First-principles data

YMg$_{4}$Pd [Pmma, No. 51] was studied in r2SCAN meta-GGA, where its reflectance (λ = 450 nm) equals 63 %, its reflectance (λ = 550 nm) equals 69 %, its reflectance (λ = 633 nm) equals 68 % and its reflectance (λ = 650 nm) equals 68 %. Sb4AlN3As2 [Cm] was studied in r2SCAN meta-GGA, where its average distance from the Sb site to its first coordination shell equals 2.290 Å. Within r2SCAN meta-GGA, the Te–C complex (Te$_{Si}$–C$_{Si}$) in diamond cubic silicon [Fd$\bar{3}$m, No. 227] is found to have an E$_{b}$ (energy released on pairing) for (C$_{Si}$–Te$_{Si}$)[+] formed from C$_{Si}$[0] + Te$_{Si}$[+] of 0.54 eV and an E$_{b}$ (energy released on pairing) for (C$_{Si}$–Te$_{Si}$)[0] formed from C$_{Si}$[0] + Te$_{Si}$[0] of 0.94 eV. scheelite-type SrMoO4 [I41/a] was studied in DFT (PBEsol), where its highest zone-center phonon frequency of the computed cell equals 881.8 1/cm. Within r2SCAN meta-GGA, Am$_{3}$Si$_{6}$N$_{11}$ [P4bm, No. 100] is found to have a valence band edge splitting ΔE$_{v}$ between spin channels of 0.97 eV and a spin splitting between the conduction band edges of 2.44 eV. CrPd$_{5}$Au$_{2}$ [I4/mmm, No. 139] was studied in r²SCAN with spin–orbit coupling, where its MAE density equals -0.91 MJ/m³, its magnetocrystalline anisotropy energy equals -0.70 meV per magnetic atom and its spin magnetization equals 0.40 T. Within r²SCAN with HSE06 band edges, interstitial H in Zr2WO4(PO4)2 [Pbcn] is found to have a 0–0 transition energy for hole capture starting from charge state 0 of 3.90 eV, a lattice reorganization energy λ (h⁺ capture, initial q = 0) of 1.42 eV, a mean phonon energy ħω for hole capture at q = 0 of 94 meV, a S (Huang–Rhys, lower bound) for h⁺ capture at q = 0 of 15.1, a classical hole capture barrier (q = 0) of 1.09 eV and an emission peak energy for radiative hole capture in charge state 0 of 2.48 eV. ZrNbAl$_{4}$ [F$\bar{4}$3m, No. 216] (under biaxial strain of +0.5% in the (001) plane) was studied in r2SCAN meta-GGA, where its D$_{calc}$ equals 4.822 g/cm3, its average nearest-neighbor distance ⟨d$_{NN}$⟩ equals 2.753 Å, its shortest Nb–neighbor distance in the first coordination shell equals 3.049 Å, its maximum first-shell bond length around niobium equals 3.197 Å and its lattice strain Δd/d$_{0}$ of the (001) planes equals -0.222 %. VPt$_{8}$ [I4/mmm, No. 139] was studied in r2SCAN meta-GGA, where its EFG V$_{zz}$ (V) equals -1.13 ×10²¹ V/m², its (V$_{xx}$ − V$_{yy}$)/V$_{zz}$ at the V site equals 0.00, its abs(C$_{Q}$) for V equals 1.42 MHz and its highest NQR transition frequency for V equals 0.305 MHz. Within DFT (PBEsol), CdHgZn$_{2}$Te$_{4}$ [P$\bar{4}$m2, No. 115] is found to have a calculated E$_{gap}$ of 0.43 eV. Within r2SCAN meta-GGA, Sr$_{5}$In$_{2}$Sn [I4/mcm, No. 140] is found to have a D$_{calc}$ of 4.21 g/cm3. Li$_{2}$CN$_{2}$(100) [I4/mmm] on top of Ge$_{2}$Sb$_{2}$Te$_{5}$(0001) [P$\bar{3}$m1] was studied in r²SCAN+rVV10 with HSE06 band edges, where its VBM of Li$_{2}$CN$_{2}$ relative to Ge$_{2}$Sb$_{2}$Te$_{5}$ equals -1.24 eV and its CBM of Li$_{2}$CN$_{2}$ relative to Ge$_{2}$Sb$_{2}$Te$_{5}$ equals 3.35 eV. the MoP(10$\bar{1}$1) [P$\bar{6}$m2]/Si$_{3}$N$_{4}$(10$\bar{1}$0) [P6$_{3}$/m] interface was studied in r²SCAN+rVV10 with HSE06 band edges (remark: this method failed a lab check: a barrier's change between two metals on one substrate), where its barrier height Φ$_{Bn}$ equals 3.77 eV and its barrier height Φ$_{Bp}$ equals 2.02 eV. Holes in CaInF5 [C2/c] was studied in HSE06 with spin–orbit coupling, where its Seebeck coefficient α for a doping density of 1e+18/cm³ at 600 K equals 808 μV/K, its Seebeck coefficient α for a doping density of 1e+19/cm³ at 600 K equals 609 μV/K, its Seebeck coefficient α for a doping density of 1e+20/cm³ at 600 K equals 411 μV/K and its Seebeck coefficient α for a doping density of 1e+21/cm³ at 600 K equals 217 μV/K. A Cr atom occupying a Ta lattice site in anosovite-type tantalum(V) nitride (at (0, 0.13, 0.56), Wyckoff 8f) was studied in HSE06 hybrid DFT, where its (+/0) defect level above the top of the valence band equals 0.38 eV, its donor ionization energy (+/0) equals 1.85 eV, its acceptor ionization energy (0/-) equals 0.70 eV, its (0/-) defect level below the bottom of the conduction band equals 1.53 eV, its (-/2-) defect level above the top of the valence band equals 1.02 eV and its (-/2-) defect level below the bottom of the conduction band equals 1.22 eV. C15 NbCo$_{2}$ was studied in TM (remark: doubtful: the average over energy may be far from the value at the Fermi level itself, and can even change the other way), where its density of states N(E) averaged over approximately E$_{F}$ ± 0.2 eV equals 1.542 states/eV per atom. Gd$_{3}$Y$_{13}$O$_{24}$ [C2, No. 5] was studied in r2SCAN meta-GGA (remark: without LO-TO splitting), where its highest-frequency Γ mode without LO–TO splitting equals 588 1/cm. Within r²SCAN+rVV10, P63/mmc Mg(0001) on Fm-3m Co2FeSi(110) is found to have an interfacial work of separation of 2.37 J/m2, a shortest nearest-neighbour distance across the interface of 2.50 Å and a CPD of -1.03 eV. Within PBEsol+DMFT, ZrNbTa$_{2}$Ge$_{2}$ [P4mm, No. 99] is found to have a maximum dynamically screened moment of a d shell in the paramagnetic state of 0.100 μB, a largest instantaneous d-shell magnetic moment of 1.736 μB and a ratio of the quasiparticle effective mass to the band mass of 1.044. Within GAM, Cs$_{2}$Zn$_{2}$AsSb [P$\bar{6}$m2, No. 187] is found to have a V/N of 37.6 Å3/atom. antifluorite lithium telluride was studied in r2SCAN meta-GGA, where its bulk modulus B equals 27 GPa. Within DFT (PBEsol), Sn5S2Se2Te [R3m] (remark: without LO-TO splitting) is found to have a highest-frequency Γ mode without LO–TO splitting of 216 1/cm. La8Bi5Se [I-4] was studied in r²SCAN+rVV10, where its Drude plasma energy ħΩ_p equals 1.67 eV, its Fermi-surface rms average of v$_{F}$ equals 1.92 ×10⁵ m/s, its product of resistivity and mean free path equals 36.2 ×10⁻¹⁶ Ω m², its smallest intraband plasma frequency equals 1.49 eV, its maximum plasma energy ħω_p equals 1.75 eV and its ρλ product along the best axis equals 32.8 ×10⁻¹⁶ Ω m². Within r2SCAN meta-GGA, YZr3 [P-6m2] is found to have a number of 4d electrons per yttrium atom in filled states of 2.2, a normalized first moment of the occupied Y 4d projected density of states about E$_{F}$ of -1.14 eV, a number of 4d electrons per zirconium atom in filled states of 3.0 and a normalized first moment of the occupied Zr 4d projected density of states about E$_{F}$ of -1.34 eV.